Ba2Ru7O18 in P-1, (001) surface, O termination above Ru, from the bulk band edges by HSE06 hybrid DFT => CBM depth below vacuum 5.0 eV
Mn2CuAs2O8 in P-1, (001) surface, t_film = 6.2 Å by HSE06 hybrid DFT => CBM depth below vacuum 4.7 eV
FeIn(AsO4)2 in I-4m2, (110) surface, 2 O termination above FeAs, from the bulk band edges by r²SCAN+U => CBM depth below vacuum 6.1 eV
SrBiO2Cl in P21/m, (010) surface, t_film = 4.2 Å by r²SCAN+D4 => CBM depth below vacuum 2.4 eV
Y2S2Se in Immm, (010) surface, t_film = 10.7 Å by HSE06 hybrid DFT => CBM depth below vacuum 3.4 eV
CaAl2Se4, (100) film, about 7 Å thick (on the ordered crystal's own axes), with S for the outermost Se by HSE06 hybrid DFT => CBM depth below vacuum 2.8 eV
RaGaAs in P3m1, (11-20) surface, t_film = 6.5 Å by HSE06 hybrid DFT => CBM depth below vacuum 2.5 eV
BaAg2TiS4 in I222, (001) surface, Ag termination above 2 S, from the bulk band edges by HSE06 hybrid DFT => CBM depth below vacuum 3.9 eV
ZnMoO4 in P2/c, (010) surface, 2 O termination above Zn, from the bulk band edges by HSE06 hybrid DFT => CBM depth below vacuum 4.5 eV
perite PbBiO2Cl, (110) surface, t_film = 20.4 Å by HSE06 hybrid DFT => CBM depth below vacuum 2.7 eV
Ba4B2ON4 in Cmce, (001) surface, Ba termination above 2 N, from the bulk band edges by r2SCAN meta-GGA => CBM depth below vacuum 0.2 eV
ordered Mg0.125Zn0.875Se in F-43m, (110) surface, Zn4Se4 termination above MgZn3Se4, from the bulk band edges by r2SCAN meta-GGA => CBM depth below vacuum 4.2 eV